Computed values

Calculations on PtWSe3 (space group P3) with r2SCAN+rVV10 yield a density of 9.72 g/cm^3, a formation energy with respect to competing phases of 52 meV/atom, a cohesive energy Ec of 4.99 eV atom⁻¹ and a total DOS at the Fermi energy of 0.23 per eV per atom. Calculations on BaErP₂O₈ (space group No. 164) with PBEsol yield a density of 4.390 g/cm^3, an average nearest-neighbour interatomic distance of 1.701 Å, an a-axis length of 5.355 Å, a lattice constant c of 7.532 Å and an average Er-site bond length (6 nearest neighbors) of 2.163 Å.